DFT results

1. cubic MgNi3B [Pm-3m, cubic]: r²SCAN perceptual lightness L* 79, redness (a*) 2, b* (CIELAB color) 11, metric chroma C*ab 12
2. AgAuTe [C2/m]: r2SCAN+rVV10 perceptual lightness L* 70, redness (a*) -1, b* (CIELAB color) -2, metric chroma C*ab 2
3. monoclinic Cu3Ag [P2_1/m, monoclinic]: r²SCAN perceptual lightness L* 86, redness (a*) 2, b* (CIELAB color) 10, metric chroma C*ab 10
4. CaPd9Bi2 [P4/mmm]: r²SCAN perceptual lightness L* 84, redness (a*) -2, b* (CIELAB color) 2, metric chroma C*ab 3
5. Ba2YO4 [I4/mmm]: r²SCAN perceptual lightness L* 49, redness (a*) 27, b* (CIELAB color) 37, metric chroma C*ab 45
6. orthorhombic YCu2Ge [Cmcm, orthorhombic]: r²SCAN perceptual lightness L* 77, redness (a*) -1, b* (CIELAB color) 1, metric chroma C*ab 1
7. tetragonal V4Mo3Pt [P4/mmm, tetragonal]: r²SCAN perceptual lightness L* 82, redness (a*) 1, b* (CIELAB color) 0.00, metric chroma C*ab 1
8. B2 HoHg: r²SCAN perceptual lightness L* 75, redness (a*) 1, b* (CIELAB color) -3, metric chroma C*ab 4
9. tetragonal Sc5Pd4Cu [P4/mmm, tetragonal]: r²SCAN perceptual lightness L* 70, redness (a*) 8, b* (CIELAB color) 23, metric chroma C*ab 25
10. Ca4Cu3Ag [Pmm2]: r²SCAN perceptual lightness L* 86, redness (a*) -5, b* (CIELAB color) 9, metric chroma C*ab 10
11. Sr2PdSn [Amm2]: r²SCAN perceptual lightness L* 74, redness (a*) 4, b* (CIELAB color) -2, metric chroma C*ab 5
12. tetragonal CoPt5 [P4/mmm, tetragonal]: r²SCAN perceptual lightness L* 88, redness (a*) 1, b* (CIELAB color) 3, metric chroma C*ab 3
13. tetragonal Ca2Pt4AlSn3 [P-4m2, tetragonal]: r²SCAN perceptual lightness L* 80, redness (a*) 4, b* (CIELAB color) 9, metric chroma C*ab 10
14. monoclinic MgScTa2N4 [P2/m, monoclinic]: r²SCAN perceptual lightness L* 79, redness (a*) 1, b* (CIELAB color) 27, metric chroma C*ab 27
15. orthorhombic Ta3Mo5 [Immm, orthorhombic]: r²SCAN perceptual lightness L* 80, redness (a*) 1, b* (CIELAB color) 1, metric chroma C*ab 2
16. tetragonal La2Zn7Ga [P-4m2, tetragonal]: r²SCAN perceptual lightness L* 79, redness (a*) 0.00, b* (CIELAB color) 0.00, metric chroma C*ab 0.00
17. La2ScPt3Si4 [P-4m2]: r²SCAN perceptual lightness L* 73, redness (a*) 4, b* (CIELAB color) -2, metric chroma C*ab 4
18. tetragonal SrRh4Si3 [P4/mmm, tetragonal]: r²SCAN perceptual lightness L* 77, redness (a*) 2, b* (CIELAB color) 4, metric chroma C*ab 5
19. La3PTe2 [P-3m1]: r2SCAN+rVV10 perceptual lightness L* 51, redness (a*) -5, b* (CIELAB color) -12, metric chroma C*ab 13
20. monoclinic Ba2Rh2Ga3 [C2/m, monoclinic]: r²SCAN perceptual lightness L* 75, redness (a*) 0.00, b* (CIELAB color) 3, metric chroma C*ab 3
21. tetragonal LaMg4Ag5 [P4/mmm, tetragonal]: r²SCAN perceptual lightness L* 88, redness (a*) 0.00, b* (CIELAB color) -3, metric chroma C*ab 3
22. Ca2Pd4Zn3 [Cmce]: r²SCAN perceptual lightness L* 81, redness (a*) 2, b* (CIELAB color) 6, metric chroma C*ab 6
23. orthorhombic LaNiC2 [Amm2, orthorhombic]: r²SCAN perceptual lightness L* 67, redness (a*) 2, b* (CIELAB color) -1, metric chroma C*ab 2
24. ZrIn2Al [I-4m2]: r²SCAN perceptual lightness L* 80, redness (a*) -3, b* (CIELAB color) -4, metric chroma C*ab 5